Calculated properties

Ba-Ni-Rh compound Ba2Ni2Rh (No. 166) / r²SCAN+rVV10 / magnetisation: 0.063 T / spin polarisation at Fermi level: -12 %
BiO6PdSb (No. 149), hole carriers / r²SCAN with spin–orbit coupling (remark: The undoped crystal's own electrons and holes change the coefficient by 10 μV/K or more up to 10¹⁹ per cm³ at 900 K, and the second set's often at heavier doping and lower temperature too. Those values hang on the gap, and on giving electrons and holes the same relaxation time. r2SCAN usually makes a gap too narrow. HSE06 gives these bands a gap of 1.62 eV) / Seebeck coefficient at 300 K (doping 1e+18 per cm³): 645 μV/K / Seebeck coefficient at 300 K (doping 1e+19 per cm³): 447 μV/K / Seebeck coefficient at 300 K (doping 1e+20 per cm³): 254 μV/K / Seebeck coefficient at 300 K (doping 1e+21 per cm³): 103 μV/K
Ca-La-Ni-Pt compound Ca2LaNi6Pt3 (No. 166) / r²SCAN with spin–orbit coupling / orbital moments (spins along c, Ni): 0.033 μB
As3PSc8Te4 (No. 166) / r²SCAN / formation energy: -1.53 eV/atom
Nb-Fe-In compound NbFe2In (No. 225), (110) biaxial strain, ε = +2% / HSE / calculated band gap: 1.17 eV
La-Pt-Ag compound La6Pt3Ag (No. 11) / r²SCAN / nearest neighbours (La–Pt): 2.90 Å / nearest neighbours (La–Ag): 3.23 Å
Zn2Si2As3P (C2), holes / HSE06 with spin–orbit coupling / highest power factor over relaxation time (with a coefficient of at least 100 microvolt per K, 300 K): 8.4 ×10¹⁰ W/(m K² s) / highest power factor over relaxation time (with a coefficient of at least 100 microvolt per K, 600 K): 36 ×10¹⁰ W/(m K² s)
Ti-Zn compound Ti7Zn3 (No. 12) / r²SCAN / formation energy: -0.12 eV/atom
Hf-W-Mn compound HfW2Mn9 (No. 166) / r²SCAN / states at the Fermi level per eV per atom of its element (Hf 5d): 0.57 / states at the Fermi level per eV per atom of its element (W 5d): 1.04 / states at the Fermi level per eV per atom of its element (Mn 3d): 0.77
GeMnO12S3 (No. 161) / r²SCAN+U / elastic constant (C11): 90.6 GPa / elastic constant (C12): 28.6 GPa / elastic constant (C13): 80.1 GPa / elastic constant (C33): 166 GPa / elastic constant (C44): 55.2 GPa / elastic constant (C14): -17.5 GPa
BIn3N2P2 (No. 6) / N12 / formation energy: 0.07 eV/atom
Y-Rh-Zn compound Y2Rh2Zn (No. 15), (100) surface plane, 19.1 Å slab / GGA-PBEsol / surface energy: 1.47 J/m2
Pb3WO6 (lead tungsten oxide) (No. 14) / HSE / calculated band gap: 3.05 eV
Co-Pt compound Co5Pt4 (No. 139) / r²SCAN with spin–orbit coupling / magnetic anisotropy constant: 7.27 MJ/m³ / magnetic anisotropy energy: 1.1 meV per magnetic atom / magnetic anisotropy field: 16 T / magnetic hardness parameter: 2.63 / bound on the energy product: 262 kJ/m³ / spin magnetisation: 1.15 T
In3GaN2As2 (Cm), +1% biaxial strain in the (010) plane, other dimensions held / PET-MAD-S 1.6+D3(BJ) (machine-learned potential) / energy relative to the unstrained cell: 2.694 meV/atom / mean in-plane stress, positive in tension: 2.122 GPa
Zr-V-Fe compound Zr3VFe4 (No. 123) / r²SCAN with spin–orbit coupling / spin magnetisation: 0.29 T
Nb2S2TaTe4 (No. 156) / HSE / sizes of the largest moments within atomic spheres (Nb): 0.62 μB / sizes of the largest moments within atomic spheres (Ta): 0.35 μB
CsLiLa2Se4 (Cmcm) / r²SCAN+rVV10 shifted to the HSE06 gap / calculated onset above band gap: 0.47 eV / onset of direct absorption at 10 per μm: 3.22 eV / direct absorption at 589 nm: 0.00 per μm / efficiency of an ideal solar cell 0.5 μm thick by direct absorption: 5.4 %
BrI3Mg2 (No. 6), neutral I vacancy (site 1 of 3), relative to the pure elements, supercell of 24 atoms / rVV10 / formation energy: 3.61 eV
PbZrO3 (lead zirconium oxide) (No. 38) / r²SCAN / electron density of states mass: 0.59 m_e / effective density of conduction states at 300 K: 1.1e+19 per cm³ / distance to the next conduction band: 1.06 eV / hole mass: 0.66 m_e / hole density of states mass: 0.70 m_e / effective density of valence states at 300 K: 1.5e+19 per cm³
AsOY2 (No. 59) / r²SCAN / shear modulus: 50.9 GPa / Young's modulus: 129 GPa / Poisson ratio: 0.27 / density: 5.32 g/cm³ / hydrostatic bulk modulus: 89.9 GPa / universal anisotropy index: 0.61
NiV2Se4 (nickel vanadium selenide) (No. 12) / HSE / calculated band gap: 0.88 eV
In2AlAs3 (indium aluminum arsenide) (No. 9) / r²SCAN / net magnetic moment: 0.00 μB/atom
BO20P5Sr6 (No. 120) / r²SCAN / static dielectric constant: 10.6